First-principles data

Formula & Space group & Case & Method & Result \\
\hline
NbPt$_3$ & P6$_3$/mmc & - & HSE06 & E$_{form}$ -0.79 eV atom⁻¹ \\
MgZnTe$_2$ & I-42d & - & r2SCAN & theoretical density 4.60 g cm⁻³; decomposition energy (negative if stable) 14 meV atom⁻¹; energy of cohesion 2.73 eV atom⁻¹ \\
NaHoS2 & R-3m & at 300 K & r2SCAN & lattice thermal conductivity 4.3 W m-1 K-1; isotopically pure κ$_{ph}$ 4.3 W m-1 K-1; lattice thermal conductivity at a grain size of 100 nm 3.1 W m-1 K-1; phononic thermal diffusivity 2.5 mm²/s; heat capacity at constant volume (C$_v$) 1.73 MJ/(m³ K); heat-capacity-weighted anharmonic phonon linewidth as a percentage of frequency 2.0 \\
Ti2Rh3Ga & P-3m1 & - & r2SCAN & interband imaginary permittivity ε″ at 0.5 eV 57; interband imaginary permittivity ε″ at 0.75 eV 31; interband imaginary permittivity ε″ at 1 eV 22; interband imaginary permittivity ε″ at 1.25 eV 22; interband imaginary permittivity ε″ at 1.5 eV 21; interband imaginary permittivity ε″ at 2 eV 17 \\
Sc$_2$ZrPd$_3$ & Cmmm & - & r2SCAN & mean atoms-in-molecules (AIM) charge on Sc 1.60 e; mean atoms-in-molecules (AIM) charge on Zr 1.57 e; mean atoms-in-molecules (AIM) charge on Pd -1.59 e \\
RuCrSb$_2$ & Pmc2$_1$ & spins parallel & AM05 & density of states within about 0.4 eV of the Fermi energy 0.633 states/eV per atom; spin polarization near the Fermi level 1.95 %; maximum site-projected spin moment 2.559 Bohr magnetons \\
Nb$_6$MoOs & Pmmm & - & PBEsol & mean atomic volume 16.6 Å³/atom \\
RbGaAsH & P6$_3$mc & - & DD-r2SCANH & computed smallest direct gap 1.952 eV \\